First-principles data

We ran r²SCAN on Rb2NiCrS4 in #70 and found that its average Ni spin magnetic moment within the atomic sphere is 0.31 μ_B and its average Cr spin magnetic moment within the atomic sphere is 0.39 μ_B.

We ran LDA on RuIn3 in #136 (remark: doubtful: it includes the strain energy of another functional's geometry) and found that its formation energy from the elements is -0.15 eV/atom.

When ZrTi6Pb4 in R-3m is calculated with r²SCAN, the V/N is 20.3 Å³ per atom.

When MoP(0001)/ZnGa2Se4(100) is calculated with r²SCAN+rVV10 with HSE06 band edges (remark: this method failed a lab check: a barrier's change between two metals on one substrate), the n-SBH is 1.39 eV and the p-SBH is 1.04 eV.

When ZnAl2Se2S2 in Pm is calculated with r²SCAN shifted to the HSE06 gap, the n∞ is 2.27, the high-frequency dielectric constant is 5.14, the refractive index at 589 nm is 2.36, the long-wavelength Δn is 0.049, the Δn at 589 nm is 0.056 and the Abbe number is 19.

We ran r²SCAN+U on Y2MgNiO6 in #148 and found that its calculated bandgap is 1.88 eV.

We ran LDA on YNiGe in P63/mmc (on the lattice of YNiSi) and found that its density of states within about 0.2 eV of the Fermi energy is 0.910 states/eV per atom and its highest spin moment of any atom is 0.000 μ_B.

We ran r²SCAN on Ti6RuTe2 in #189 and found that its colour parameter L* is 78, its CIE a* is 3, its CIELAB b* (+ yellow, − blue) is 0.00 and its CIE 1976 a,b chroma is 3.

We ran r²SCAN+U on TiBO3 in #15 and found that its energy above the convex hull is 0.0 meV atom⁻¹ and its density is 3.73 g/cc.

When HfTa3B4 in #25 is calculated with r²SCAN, the colour parameter L* is 75, the CIE a* is 3, the CIELAB b* (+ yellow, − blue) is 5 and the CIE 1976 a,b chroma is 6.

When InSnS2Br in #11 is calculated with r²SCAN+rVV10 shifted to the HSE06 gap, the calculated onset–gap separation (E_onset − E_gap) is 0.69 eV, the threshold energy for direct absorption of 10 per micrometer is 3.45 eV, the direct absorption coefficient at 589 nm is 0.24 per μm and the limiting efficiency of a 0.5-micrometre-thick solar cell based on the direct absorption spectrum is 10.3 %.

When NbV2Ga3 in #65 is calculated with r²SCAN, the density of states at the Fermi level is 0.47 per eV per atom.

We ran r²SCAN on the weberite Ca2Sb2O7(1 0 0) surface and found that its surface energy per unit area is 1.47 J/m².

When Mg3Cr2O8 in C2221 is calculated with r²SCAN+U, the B/G ratio is 1.80, the longitudinal wave velocity is 7.65 km s⁻¹, the vt is 4.32 km s⁻¹, the average sound velocity is 4.81 km s⁻¹, the TD is 646 K and the amorphous limit of the lattice thermal conductivity is 1.8 W m-1 K-1.

When TmAl3 in #221 is calculated with r²SCAN, the incompressibility is 87 GPa.

We ran r²SCAN on SrMgSe2 in #166 (ε_biax = +1.5% in the (0001) plane) and found that its calculated Eg^dir is 2.821 eV.

When Bi17W3O34 in P1 is calculated with r²SCAN+U, the Bi 6s PDOS per atom integrated over occupied states is 1.7, the DOS-weighted average of E − E_VBM over occupied Bi 6s states is -9.75 eV, the Bi 6p PDOS per atom integrated over occupied states is 1.4, the DOS-weighted average of E − E_VBM over occupied Bi 6p states is -5.02 eV, the W 5d PDOS per atom integrated over occupied states is 3.0 and the DOS-weighted average of E − E_VBM over occupied W 5d states is -5.98 eV.

We ran HSE06 with r²SCAN's spin-orbit shift on a bilayer with PbI2 on top of WSTe and found that its calculated band gap Eg of the bottom layer is 1.65 eV and its calculated band gap Eg of the top layer is 2.54 eV.

We ran r²SCAN on Ca5Au2Cd in #140 and found that its calculated bandgap is 0.00 eV.

When FrLiCdS2 in I-4m2 is calculated with r²SCAN+rVV10, the Cd-site Vzz is 4.25 ×10²¹ V/m², the electric field gradient asymmetry η at the cadmium nucleus is 0.00, the S-site Vzz is 6.26 ×10²¹ V/m², the electric field gradient asymmetry η at the sulfur nucleus is 0.88, the absolute value of eQV_zz/h at the sulfur nucleus is 10.5 MHz and the highest NQR transition frequency for S is 5.89 MHz.

When the F–N complex (F_O–N_O) in monoclinic ZrO2 is calculated with r²SCAN (remark: F_O–N_O(+6) may not be converged; F_O–N_O(+5) may not be converged), the trap level Et − Ev (5+/6+) is 0.10 eV.

When Rb2AgVSe4 in P42/nnm is calculated with HSE, the calculated bandgap is 0.90 eV.

We ran r²SCAN+U and HSE06 on MnVO4 in #74 and found that its high-frequency dielectric constant is 5.66, its ionic permittivity is 31.0, its refractive index (RI) is 2.38, its birefringence magnitude is 0.583, its normal-incidence reflectance below the band gap is 0.167 and its electronic dipole polarizability is 9.20 Å³ per formula unit.

We ran LDA on monoclinic EuPO4 and found that its spin magnetic moment of Eu is 6.00 μ_B.